First-principles data

compound	symmetry	functional	result
Ca6Au5Sb	Immm	r²SCAN	energy above hull 53 meV/atom; cohesive energy 3.55 eV/atom; states at Fermi level 0.44 per eV per atom; unenhanced Sommerfeld coefficient 12.4 mJ/(mol K²); density 7.64 g/cm³; formation energy with spin-orbit coupling -0.871 eV/atom
MgAgAu4	C2/m	r²SCAN	energy above hull 35 meV/atom; cohesive energy 3.31 eV/atom; states at Fermi level 0.26 per eV per atom; unenhanced Sommerfeld coefficient 3.72 mJ/(mol K²); density 14.64 g/cm³; formation energy with spin-orbit coupling -0.265 eV/atom
La4Zn2S	C2/m	r²SCAN	energy above hull 69 meV/atom; cohesive energy 3.91 eV/atom; states at Fermi level 0.80 per eV per atom; unenhanced Sommerfeld coefficient 13.09 mJ/(mol K²); density 5.75 g/cm³
RhGeO4	Cmmm	r²SCAN	energy above hull 69 meV/atom; cohesive energy 4.76 eV/atom; states at Fermi level 0.13 per eV per atom; unenhanced Sommerfeld coefficient 1.80 mJ/(mol K²); density 6.67 g/cm³
CaNi	Cmcm	r²SCAN	energy above hull 47 meV/atom; cohesive energy 3.44 eV/atom; states at Fermi level 0.50 per eV per atom; unenhanced Sommerfeld coefficient 2.36 mJ/(mol K²); density 3.75 g/cm³
Sc4Ni2Rh	R-3m	r²SCAN	energy above hull 36 meV/atom; cohesive energy 4.96 eV/atom; states at Fermi level 0.49 per eV per atom; unenhanced Sommerfeld coefficient 8.05 mJ/(mol K²); density 5.33 g/cm³
La2Au4Ga3Sn	P-4m2	r²SCAN	energy above hull 11 meV/atom; cohesive energy 4.06 eV/atom; states at Fermi level 0.46 per eV per atom; unenhanced Sommerfeld coefficient 10.8 mJ/(mol K²); density 10.65 g/cm³; formation energy with spin-orbit coupling -0.754 eV/atom
LaMnPdSi2	I-4m2	r²SCAN	energy above hull 0.0 meV/atom; cohesive energy 4.94 eV/atom; states at Fermi level 0.30 per eV per atom; unenhanced Sommerfeld coefficient 3.55 mJ/(mol K²); density 6.41 g/cm³
Sr2MgAg	P4/mmm	r²SCAN	energy above hull 64 meV/atom; cohesive energy 2.17 eV/atom; states at Fermi level 0.85 per eV per atom; unenhanced Sommerfeld coefficient 8.00 mJ/(mol K²); density 3.86 g/cm³
NdCo2In	Pmma	r²SCAN	energy above hull 72 meV/atom; states at Fermi level 0.58 per eV per atom; unenhanced Sommerfeld coefficient 5.48 mJ/(mol K²); density 8.09 g/cm³; net moment without 4f moments 3.67 μB per formula unit
Ba2InTcO6	Fm-3m	r²SCAN	energy above hull 0.0 meV/atom; cohesive energy 5.35 eV/atom; states at Fermi level 0.53 per eV per atom; unenhanced Sommerfeld coefficient 12.4 mJ/(mol K²); density 6.95 g/cm³
Ta5RhIr4	P4/mmm	r²SCAN	energy above hull 18 meV/atom; cohesive energy 7.99 eV/atom; states at Fermi level 0.69 per eV per atom; unenhanced Sommerfeld coefficient 16.3 mJ/(mol K²); density 18.69 g/cm³; formation energy with spin-orbit coupling -0.624 eV/atom